DFT results

We ran r2SCAN meta-GGA on ZrVP [P4/nmm] and found that its interband contribution to ε2 at 3 eV is 18 and its interband contribution to ε2 at 5 eV is 8.7.

We ran r2SCAN meta-GGA on Cu5Ag [Pmmm] and found that its interband contribution to ε2 at 3 eV is 6.2 and its interband contribution to ε2 at 5 eV is 5.9.

We ran r2SCAN meta-GGA on CuGaO2 [I-42d] and found that its interband contribution to ε2 at 3 eV is 1.0 and its interband contribution to ε2 at 5 eV is 2.6.

When Mg7Al10 [R-3m] is calculated with r2SCAN meta-GGA, the interband contribution to ε2 at 0.5 eV is 148, the interband contribution to ε2 at 0.75 eV is 110, the interband contribution to ε2 at 1 eV is 73, the interband contribution to ε2 at 1.25 eV is 63, the interband contribution to ε2 at 1.5 eV is 57 and the interband contribution to ε2 at 2 eV is 27.

When Ba2AuSi2 [C2/m] is calculated with r2SCAN meta-GGA, the interband contribution to ε2 at 0.5 eV is 35, the interband contribution to ε2 at 0.75 eV is 26, the interband contribution to ε2 at 1 eV is 12, the interband contribution to ε2 at 1.25 eV is 12, the interband contribution to ε2 at 1.5 eV is 15 and the interband contribution to ε2 at 2 eV is 12.

When La2IrCu3Sn4 [P-4m2] is calculated with r2SCAN meta-GGA, the interband contribution to ε2 at 0.5 eV is 76, the interband contribution to ε2 at 0.75 eV is 39, the interband contribution to ε2 at 1 eV is 27, the interband contribution to ε2 at 1.25 eV is 24, the interband contribution to ε2 at 1.5 eV is 24 and the interband contribution to ε2 at 2 eV is 16.

When DyNi10Si2 [P4/nmm] is calculated with r2SCAN meta-GGA, the interband contribution to ε2 at 0.5 eV is 93, the interband contribution to ε2 at 0.75 eV is 67, the interband contribution to ε2 at 1 eV is 46, the interband contribution to ε2 at 1.25 eV is 35, the interband contribution to ε2 at 1.5 eV is 29 and the interband contribution to ε2 at 2 eV is 23.

When WNi4 [I4/m] is calculated with r2SCAN meta-GGA, the interband contribution to ε2 at 0.5 eV is 80, the interband contribution to ε2 at 0.75 eV is 46, the interband contribution to ε2 at 1 eV is 29, the interband contribution to ε2 at 1.25 eV is 42, the interband contribution to ε2 at 1.5 eV is 40 and the interband contribution to ε2 at 2 eV is 36.

When CuSbF6 [P-31c] is calculated with r2SCAN meta-GGA, the interband contribution to ε2 at 0.5 eV is 4.5, the interband contribution to ε2 at 0.75 eV is 4.1, the interband contribution to ε2 at 1 eV is 4.7, the interband contribution to ε2 at 1.25 eV is 8.9, the interband contribution to ε2 at 1.5 eV is 5.5 and the interband contribution to ε2 at 2 eV is 1.4.

When ErPdIn [P-62m] is calculated with r2SCAN meta-GGA, the interband contribution to ε2 at 3 eV is 10 and the interband contribution to ε2 at 5 eV is 6.9.

We ran r2SCAN meta-GGA on fluorite-type AuGa2 and found that its interband contribution to ε2 at 0.5 eV is 65, its interband contribution to ε2 at 0.75 eV is 35, its interband contribution to ε2 at 1 eV is 27, its interband contribution to ε2 at 1.25 eV is 20, its interband contribution to ε2 at 1.5 eV is 17 and its interband contribution to ε2 at 2 eV is 19.

When MgRuIn [Cmcm] is calculated with r2SCAN meta-GGA, the interband contribution to ε2 at 0.5 eV is 29, the interband contribution to ε2 at 0.75 eV is 23, the interband contribution to ε2 at 1 eV is 14, the interband contribution to ε2 at 1.25 eV is 14, the interband contribution to ε2 at 1.5 eV is 16 and the interband contribution to ε2 at 2 eV is 18.

We ran r2SCAN meta-GGA on HfTiN [Pmn21] and found that its interband contribution to ε2 at 0.5 eV is 32, its interband contribution to ε2 at 0.75 eV is 32, its interband contribution to ε2 at 1 eV is 25, its interband contribution to ε2 at 1.25 eV is 20, its interband contribution to ε2 at 1.5 eV is 17 and its interband contribution to ε2 at 2 eV is 17.

We ran r2SCAN meta-GGA on CaYGa2 [Fm-3m] and found that its interband contribution to ε2 at 0.5 eV is 19, its interband contribution to ε2 at 0.75 eV is 21, its interband contribution to ε2 at 1 eV is 15, its interband contribution to ε2 at 1.25 eV is 14, its interband contribution to ε2 at 1.5 eV is 17 and its interband contribution to ε2 at 2 eV is 25.

When Nb14RuPt [Cmmm] is calculated with r2SCAN meta-GGA, the interband contribution to ε2 at 0.5 eV is 127, the interband contribution to ε2 at 0.75 eV is 78, the interband contribution to ε2 at 1 eV is 54, the interband contribution to ε2 at 1.25 eV is 42, the interband contribution to ε2 at 1.5 eV is 37 and the interband contribution to ε2 at 2 eV is 27.

When Sc5MgCu4 [P4/mmm] is calculated with r2SCAN meta-GGA, the interband contribution to ε2 at 0.5 eV is 66, the interband contribution to ε2 at 0.75 eV is 35, the interband contribution to ε2 at 1 eV is 20, the interband contribution to ε2 at 1.25 eV is 14, the interband contribution to ε2 at 1.5 eV is 13 and the interband contribution to ε2 at 2 eV is 9.5.

When AuSn2S [R-3m] is calculated with r2SCAN meta-GGA, the interband contribution to ε2 at 0.5 eV is 42, the interband contribution to ε2 at 0.75 eV is 39, the interband contribution to ε2 at 1 eV is 41, the interband contribution to ε2 at 1.25 eV is 37, the interband contribution to ε2 at 1.5 eV is 28 and the interband contribution to ε2 at 2 eV is 27.

When RhCuZn2 [Fm-3m] is calculated with r2SCAN meta-GGA, the interband contribution to ε2 at 0.5 eV is 40, the interband contribution to ε2 at 0.75 eV is 25, the interband contribution to ε2 at 1 eV is 6.5, the interband contribution to ε2 at 1.25 eV is 5.2, the interband contribution to ε2 at 1.5 eV is 9.6 and the interband contribution to ε2 at 2 eV is 12.

We ran r2SCAN meta-GGA on Y2MgPt3Si4 [P-4m2] and found that its interband contribution to ε2 at 3 eV is 12 and its interband contribution to ε2 at 5 eV is 8.7.

We ran r2SCAN meta-GGA on Cu4Au3Ge [P4/mmm] and found that its interband contribution to ε2 at 3 eV is 9.3 and its interband contribution to ε2 at 5 eV is 6.2.

When Nb2FeCo9 [P4/mmm] is calculated with r2SCAN meta-GGA, the interband contribution to ε2 at 3 eV is 23 and the interband contribution to ε2 at 5 eV is 7.5.

When Ca2Pt2Ag [C2/c] is calculated with r2SCAN meta-GGA, the interband contribution to ε2 at 0.5 eV is 49, the interband contribution to ε2 at 0.75 eV is 34, the interband contribution to ε2 at 1 eV is 25, the interband contribution to ε2 at 1.25 eV is 16, the interband contribution to ε2 at 1.5 eV is 15 and the interband contribution to ε2 at 2 eV is 13.

We ran r2SCAN meta-GGA on Ba2Ag5In5 [Pmmm] and found that its interband contribution to ε2 at 3 eV is 8.0 and its interband contribution to ε2 at 5 eV is 3.6.

We ran r2SCAN meta-GGA on Ni2MnGa [I4/mmm] and found that its interband contribution to ε2 at 0.5 eV is 8.9, its interband contribution to ε2 at 0.75 eV is 7.6, its interband contribution to ε2 at 1 eV is 9.0, its interband contribution to ε2 at 1.25 eV is 9.2, its interband contribution to ε2 at 1.5 eV is 11 and its interband contribution to ε2 at 2 eV is 13.